DFT-HSE06 predicts that CsNiI3 [P63/mmc] (remark: not the ground state) has a magnetic moment of 2.0 μB/formula unit.
DFT-PBE predicts that cubic Ni₂Se (nickel selenide) [#225] has a magnetic moment of 0.00 μB/formula unit.